{"formula": "Pd4ZnAl", "sg": "Pnma", "xc": "DFT (r2SCAN)", "DOS(EF) [per eV per atom]": 0.35}
{"formula": "SrRh2Sn2", "sg": "P4/nmm", "xc": "DFT (r2SCAN)", "ωp (E ∥ a) [eV]": 4.1, "ωp (E ∥ c) [eV]": 2.3}
{"formula": "PbCd2ZnSe4", "sg": "Pm", "case": "+2.4% equibiaxial strain in (001)", "xc": "hybrid DFT (HSE06)", "calculated lowest direct band-gap energy E_dir [eV]": 2.013, "strain energy [meV atom⁻¹]": 4.221, "average in-plane normal stress (+ tensile, − compressive) [GPa]": 0.911}
{"formula": "Ta3Al", "sg": "Cmcm", "xc": "DFT (r2SCAN)", "DOS(EF) [per eV per atom]": 0.40}
{"formula": "Ca4Te3Br2", "sg": "C2/m", "xc": "r²SCAN+rVV10", "energy separation ΔE to the next valence band [eV]": 0.01}
{"formula": "SbAsSeS2", "sg": "P21/c", "xc": "r²SCAN+D4", "energy relative to competing phases [meV atom⁻¹]": 27}
{"formula": "LiTiRhPb", "sg": "F-43m", "case": "+0.5% strain applied along the [001] axis", "xc": "DFT (r2SCAN)", "lowest Γ-point phonon frequency excluding acoustic modes (imaginary reported as negative) [cm⁻¹]": 160.9, "ε∞ (isotropic average)": 21.22, "polarization-averaged long-wavelength refractive index": 4.606}
{"formula": "orthorhombic silver sulfate", "xc": "hybrid DFT (HSE06)", "calculated lowest direct band-gap energy E_dir [eV]": 3.223}
{"formula": "ordered Ba1.5Sr0.5CaWO6", "sg": "P1", "case": "(101) facet", "xc": "DFT (r2SCAN)", "remark": "perhaps lowered by a distortion", "surface formation energy [J/m²]": 1.19}
{"formula": "Ca2MgO3", "sg": "P-3m1", "case": "nitrogen replacing oxygen, 2d position, fractional coordinates 1/3, 2/3, 0.85, growth conditions that best promote this defect", "xc": "r²SCAN with HSE06 band edges", "ΔEf(q = +2) with the Fermi energy at the VBM [eV]": -0.63, "ΔEf(q = +1) with the Fermi energy at the VBM [eV]": 0.24, "ΔEf(q = 0) with the Fermi energy at the VBM [eV]": 1.46, "ΔEf(q = -1) with the Fermi energy at the VBM [eV]": 3.96}
{"formula": "lead(IV) sulfide", "sg": "I4/mcm", "xc": "HSE06 + spin-orbit coupling", "300 K conductivity-to-relaxation-time ratio (undoped) [×10¹⁸ per Ω m s]": 0.0093, "600 K conductivity-to-relaxation-time ratio (undoped) [×10¹⁸ per Ω m s]": 0.28, "900 K conductivity-to-relaxation-time ratio (undoped) [×10¹⁸ per Ω m s]": 1.1}
{"formula": "YTiO3Br", "sg": "C2/m", "xc": "DFT (r2SCAN)", "mean Bader charge on yttrium atoms [e]": 2.22, "mean Bader charge on titanium atoms [e]": 2.34, "mean Bader charge on oxygen atoms [e]": -1.27, "mean Bader charge on bromine atoms [e]": -0.75}
{"formula": "Sr3La3Zn2RuO12", "sg": "Cm", "xc": "DFT (r2SCAN)", "effective mass mn* for electrons 2° away from the a axis [m_0]": 5.7, "electron effective mass me* at 2° from the (001) normal [m_0]": 25, "electron mass parallel to the b-axis [m_0]": 26}
{"formula": "Sr2ZnPdO5", "sg": "Cmc21", "case": "Pd on Zn's site, in equilibrium with the phases into which the crystal would decompose", "xc": "r²SCAN with HSE06 band edges", "ΔEf(q = +1) with the Fermi energy at the VBM [eV]": 0.34, "ΔEf(q = 0) with the Fermi energy at the VBM [eV]": 1.87}
{"formula": "Sr2PdPt4Si3", "sg": "P-4m2", "xc": "DFT (r2SCAN)", "interband ε2 at 3 eV": 7.4, "interband ε2 at 5 eV": 5.7}
{"formula": "ordered MgHf0.5Ti0.5N2", "sg": "P2/m", "xc": "N12", "compression modulus [GPa]": 207}